First-principles data

Pt9AuSn2 [P4/mmm]; r²SCAN; V/N 16.1 Å³/atom
Rb3BiPu3S8 [R-3m]; r2SCAN+rVV10; V/N 29.6 Å³/atom
IrBiO3 [Fd-3m, No. 227]; r2SCAN+rVV10; V/N 13.2 Å³/atom
Na7O2I2Cl [I4/mmm, No. 139]; r²SCAN; V/N 21.7 Å³/atom
Na3HCl2 [P-3m1, No. 164]; GGA-PBEsol; V/N 19.6 Å³/atom
Pd2Cl5F3 [Cm, No. 8]; PET-MAD-S 1.6 (machine-learned potential); V/N 19.3 Å³/atom
GaNiCoFe [F-43m, No. 216]; r²SCAN; V/N 11.7 Å³/atom
Ba2Sn3O8 [C2/m], +1.5% biaxial strain in the (001) plane; r2SCAN+D3(BJ)-ATM; V/N 16.3 Å³/atom